Calculated properties

crystal	space group	measured	theory	remark	formation energy [eV per atom]
skutterudite cobalt triarsenide	Im-3	-	vdW-DF-cx	-	-0.33
Sr4Hg3Ga	Pmm2	-	PET-OMat-S (machine-learned potential)	-	-0.46
LiPtF6	R-3	-	r2SCAN	-	-1.88
TlZn(SO4)Cl	P21/c	-	r2SCAN	-	-1.49
ordered In0.25Al0.75As0.5Sb0.5	R3m	-	PBEsol	-	-0.19
L12 MnZn3	-	-	r2SCAN	-	-0.10
lithium tetrafluoroberyllate (Li2BeF4)	R-3	formation enthalpy -543.4 kcal/mol (298 K)	r2SCAN	-	-3.33
HgPuI2	R3m	-	r2SCAN+rVV10	-	-0.95
RbP5	Pmc21	-	r2SCAN+rVV10	-	-0.31
SrAl2SnS6	C2/c	-	r2SCAN+rVV10	-	-1.29
Ag4Cu4BiSb3	P-43m	-	r2SCAN+rVV10	doubtful: it includes the strain energy of another functional's geometry	0.08
Ba2IrPdAl4	Amm2	-	r2SCAN	-	-0.66